cubic CaIn₂O₄ (space group Fd3̄m, #227) was studied in DFT-r2SCAN, where its unit cell volume equals 798.6 Å³ and its number of atoms in the cell equals 56.
Within rVV10, orthorhombic GaB₃N₂As₂ (space group Pmm2, #25) is found to have a unit cell volume of 117.6 Å³ and a number of atoms in the cell of 8.
monoclinic Ba₃Sn(PF₆)₈ (space group Cm, #8) was studied in HSE06+D3, where its unit cell volume (120 atoms) equals 1732 Å³.
Within SevenNet-l3i5 (machine-learned potential), SrBiCuSe3 (space group Cmcm) is found to have a unit cell volume of 614.9 Å³ and a number of atoms in the cell of 24.
half-Heusler HoNiBi was studied in DFT-PBEsol, where its unit cell volume equals 261.9 Å³, its number of formula units Z equals 4 and its volume per atom equals 21.82 Å³.
tetragonal IrPt (space group I4₁/amd, #141) was studied in PET-OMat-S (machine-learned potential), where its unit cell volume (8 atoms) equals 120.0 Å³.
monoclinic Y₆Si₃TeS₂ (space group C2/m, #12) was studied in MACE-MPA-0 (machine-learned potential), where its unit cell volume equals 587.3 Å³ and its number of atoms in the cell equals 24.
Within DFT-PBE, calcite LuBO₃ is found to have a unit cell volume (hexagonal axes) of 348.0 Å³ and a number of atoms in the cell of 30.
Within r2SCAN+D4, orthorhombic Y₂Te₃ (space group Fddd, #70) is found to have a unit cell volume (80 atoms) of 2790 Å³.
In2GaAlP4 (space group R3m) was studied in DFT-PBEsol, where its unit cell volume (hexagonal axes, 24 atoms) equals 546.7 Å³.
Within DFT-PBEsol, monoclinic Na₆GeWO₈ (space group P2, #3) is found to have a unit cell volume (Z = 1) of 188.3 Å³.
Within DFT-r2SCAN, rhombohedral Pb₂Cd₂SnSe₅ (space group R3m, #160) is found to have a unit cell volume (hexagonal axes) of 789.9 Å³, a number of atoms in the cell of 30 and a volume per atom of 26.33 Å³.